DFT results

## ordered Al0.625Ga0.375Sb0.5As0.5 [Cm, #8]
r2SCAN results
unit cell volume: 849.7 Å³
number of atoms in the cell: 32
volume per atom: 26.55 Å³

## CoSn3Y2 [Cm, #8]
r²SCAN+rVV10 results
unit cell volume (Z = 2): 274.2 Å³